Compound, Space group, Method, Mean interband ε2 from 800 to 2500 nm
NiRu₄P₃, P6₃mc, DFT-r2SCAN, 32